Calculated properties

At the DFT-r2SCAN level, Cu2ZrGa (space group Fm-3m) shows an ε_2^inter(3 eV) of 13 and an ε_2^inter(5 eV) of 14.
According to DFT-r2SCAN, MoRuP2 (space group P6_3/mmc) has an ε_2^inter(3 eV) of 18 and an ε_2^inter(5 eV) of 12.
At the DFT-r2SCAN level, Fe3Ir (space group P2/m) shows an ε_2^inter(3 eV) of 16 and an ε_2^inter(5 eV) of 7.4.
According to DFT-r2SCAN, Mo2FePt (space group P4/mmm) has an ε_2^inter(0.5 eV) of 86, an ε_2^inter(0.75 eV) of 52, an ε_2^inter(1 eV) of 48, an ε_2^inter(1.25 eV) of 56, an ε_2^inter(1.5 eV) of 43 and an ε_2^inter(2 eV) of 37.
At the DFT-r2SCAN level, SrPtSnSi2 (space group I4mm) shows an ε_2^inter(3 eV) of 17 and an ε_2^inter(5 eV) of 7.3.
At the r²SCAN+rVV10 level, Sn3Te2Se (space group Immm) shows an ε_2^inter(0.5 eV) of 14, an ε_2^inter(0.75 eV) of 24, an ε_2^inter(1 eV) of 39, an ε_2^inter(1.25 eV) of 52, an ε_2^inter(1.5 eV) of 55 and an ε_2^inter(2 eV) of 52.
At the DFT-r2SCAN level, Pd3InAl2 (space group P4/mmm) shows an ε_2^inter(3 eV) of 9.6 and an ε_2^inter(5 eV) of 6.6.
At the r²SCAN+rVV10 level, BaLaCu2Sb2 (space group P-3m1) shows an ε_2^inter(3 eV) of 9.4 and an ε_2^inter(5 eV) of 9.1.
According to DFT-r2SCAN, MgCoZn2 (space group I4/mmm) has an ε_2^inter(3 eV) of 20 and an ε_2^inter(5 eV) of 6.0.
According to DFT-r2SCAN, Sr2Pd5Zn5 (space group Pmmm) has an ε_2^inter(3 eV) of 6.9 and an ε_2^inter(5 eV) of 4.1.
According to DFT-r2SCAN, SrPt2In (space group R-3m) has an ε_2^inter(3 eV) of 6.5 and an ε_2^inter(5 eV) of 4.0.
According to DFT-r2SCAN, Hf4SiN2 (space group Cmcm) has an ε_2^inter(3 eV) of 11 and an ε_2^inter(5 eV) of 8.0.
According to DFT-r2SCAN, HfTa5B4 (space group P4/m) has an ε_2^inter(0.5 eV) of 46, an ε_2^inter(0.75 eV) of 36, an ε_2^inter(1 eV) of 28, an ε_2^inter(1.25 eV) of 20, an ε_2^inter(1.5 eV) of 17 and an ε_2^inter(2 eV) of 21.
At the DFT-r2SCAN level, TiVC2 (space group R-3m) shows an ε_2^inter(0.5 eV) of 46, an ε_2^inter(0.75 eV) of 20, an ε_2^inter(1 eV) of 12, an ε_2^inter(1.25 eV) of 12, an ε_2^inter(1.5 eV) of 13 and an ε_2^inter(2 eV) of 15.
At the DFT-r2SCAN level, LaIr2B2C (space group I4/mmm) shows an ε_2^inter(3 eV) of 17 and an ε_2^inter(5 eV) of 7.9.
According to DFT-r2SCAN, CaYCo2Si4 (space group Amm2) has an ε_2^inter(3 eV) of 12 and an ε_2^inter(5 eV) of 9.0.
According to DFT-r2SCAN, Ca8NiAg2 (space group C2/m) has an ε_2^inter(3 eV) of 2.6 and an ε_2^inter(5 eV) of 2.2.
According to r²SCAN+rVV10, Y6SnBi2Te3 (space group C2/m) has an ε_2^inter(0.5 eV) of 2.4, an ε_2^inter(0.75 eV) of 0.77, an ε_2^inter(1 eV) of 2.5, an ε_2^inter(1.25 eV) of 4.5, an ε_2^inter(1.5 eV) of 5.7 and an ε_2^inter(2 eV) of 9.0.
At the DFT-r2SCAN level, Mg3Al11 (space group Immm) shows an ε_2^inter(3 eV) of 8.6 and an ε_2^inter(5 eV) of 1.7.
According to DFT-r2SCAN, TiNi5P (space group P4/mmm) has an ε_2^inter(3 eV) of 16 and an ε_2^inter(5 eV) of 7.6.
According to r²SCAN+rVV10, GaSbS (space group Cmc21) has an ε_2^inter(3 eV) of 4.5 and an ε_2^inter(5 eV) of 7.9.
At the DFT-r2SCAN level, NbPt5Al4 (space group Pmmm) shows an ε_2^inter(0.5 eV) of 60, an ε_2^inter(0.75 eV) of 47, an ε_2^inter(1 eV) of 33, an ε_2^inter(1.25 eV) of 26, an ε_2^inter(1.5 eV) of 17 and an ε_2^inter(2 eV) of 11.
According to r²SCAN+rVV10, La5SnSe4 (space group I4/m) has an ε_2^inter(3 eV) of 5.5 and an ε_2^inter(5 eV) of 7.7.
According to DFT-r2SCAN, MgZn2-type YbCd2 has an ε_2^inter(0.5 eV) of 116, an ε_2^inter(0.75 eV) of 68, an ε_2^inter(1 eV) of 44, an ε_2^inter(1.25 eV) of 35, an ε_2^inter(1.5 eV) of 27 and an ε_2^inter(2 eV) of 14.
According to DFT-r2SCAN, ZrCuZnSn (space group Pmmm) has an ε_2^inter(3 eV) of 14 and an ε_2^inter(5 eV) of 12.
At the DFT-r2SCAN level, BaPdAu (space group P-6m2) shows an ε_2^inter(0.5 eV) of 0.31, an ε_2^inter(0.75 eV) of 3.5, an ε_2^inter(1 eV) of 7.1, an ε_2^inter(1.25 eV) of 13, an ε_2^inter(1.5 eV) of 11 and an ε_2^inter(2 eV) of 9.7.
According to DFT-r2SCAN, Mg2ZrIn4Sn (space group I4/mmm) has an ε_2^inter(3 eV) of 14 and an ε_2^inter(5 eV) of 4.3.
At the DFT-r2SCAN level, MoRhPd2 (space group R3m) shows an ε_2^inter(0.5 eV) of 122, an ε_2^inter(0.75 eV) of 75, an ε_2^inter(1 eV) of 60, an ε_2^inter(1.25 eV) of 54, an ε_2^inter(1.5 eV) of 45 and an ε_2^inter(2 eV) of 32.
At the DFT-r2SCAN level, BaPd4Zn8 (space group I4/mmm) shows an ε_2^inter(0.5 eV) of 111, an ε_2^inter(0.75 eV) of 52, an ε_2^inter(1 eV) of 32, an ε_2^inter(1.25 eV) of 20, an ε_2^inter(1.5 eV) of 15 and an ε_2^inter(2 eV) of 13.
According to DFT-r2SCAN, BaCaZnIn (space group F-43m) has an ε_2^inter(0.5 eV) of 42, an ε_2^inter(0.75 eV) of 30, an ε_2^inter(1 eV) of 26, an ε_2^inter(1.25 eV) of 22, an ε_2^inter(1.5 eV) of 14 and an ε_2^inter(2 eV) of 16.
According to DFT-r2SCAN, Ti2Pd5Cu (space group I4/mmm) has an ε_2^inter(0.5 eV) of 29, an ε_2^inter(0.75 eV) of 23, an ε_2^inter(1 eV) of 26, an ε_2^inter(1.25 eV) of 32, an ε_2^inter(1.5 eV) of 42 and an ε_2^inter(2 eV) of 45.
According to DFT-r2SCAN, Ta5Mn4Pd (space group P4/mmm) has an ε_2^inter(3 eV) of 26 and an ε_2^inter(5 eV) of 15.